Simulation summary

Formula & Symmetry & Method & Result \\
\hline
LaSO & Cmce, orthorhombic & DFT (PBE) & cell volume 471.3 Å³; number of formula units Z 8; volume per atom 19.64 Å³ \\
Pb2HfSe4 & I4/mmm & HSE06 hybrid DFT & conventional cell volume 405.3 Å³; number of formula units Z 2; volume per atom 28.95 Å³ \\
rocksalt AgF & Fm$\bar{3}$m, cubic & SCAN & unit cell volume 118.0 Å³; number of formula units Z 4 \\
SnPd$_4$Ag & F$\bar{4}$3m, cubic & GAM & unit cell volume (24 atoms) 438.7 Å³ \\